DFT results

[HSEsol] MgIrNiGa (space group F-43m): conventional cell volume = 210.2 Å³, number of atoms in the cell = 16
[LDA] Mg2AsF (space group R3m, #160): cell volume (hexagonal axes, Z = 3) = 211.3 Å³
[PET-OMat-S (machine-learned potential)] ordered V2In0.5Al0.5C (space group P-6m2, #187): unit-cell volume (8 atoms) = 102.1 Å³
[r2SCAN] CsLaW2O8 (cesium lanthanum double tungstate) (space group P4/nnc, #126): cell volume = 417.4 Å³, number of atoms in the cell = 24, volume per atom = 17.39 Å³
[r²SCAN+rVV10] La2BiS5 (space group P-1, #2): conventional cell volume = 399.2 Å³, number of formula units Z = 2
[r2SCAN] Pd3B2 (space group R-3c, #167): unit-cell volume (hexagonal axes, Z = 6) = 358.2 Å³
[WC] Ba4Zr3PbO12 (space group Im-3m): cell volume = 592.5 Å³, number of formula units Z = 2
[MACE-MPA-0 (machine-learned potential)] ZnTe (zinc telluride) (space group F-43m, #216): volume of the unit cell (Z = 4) = 238.9 Å³
[r²SCAN+rVV10] Cu2MgSnTe4 (space group I-42m): cell volume = 473.0 Å³, number of formula units Z = 2
[HSE06] ScTiRh (space group P4/nmm, #129): unit-cell volume = 106.1 Å³, number of atoms in the cell = 6, volume per atom = 17.68 Å³
[r2SCAN] FeTe2 (space group C2/m): volume of the conventional unit cell (Z = 2) = 153.2 Å³
[PBEsol] PtCu (space group I4_1/amd, #141): cell volume V (Z = 4) = 107.0 Å³
[PBE] AlBNP (space group Pmm2, #25): unit cell volume (Z = 1) = 45.23 Å³
[rev-vdW-DF2] GeBi2Te4 (space group R3m, #160): unit cell volume (hexagonal axes, 21 atoms) = 684.1 Å³
[r²SCAN+rVV10] Ti3Pt (space group Pm-3n, #223): unit cell volume (Z = 2) = 126.4 Å³
[r2SCAN] Ag5Au4Al (space group P-1, #2): volume of the conventional unit cell = 171.1 Å³, number of atoms in the cell = 10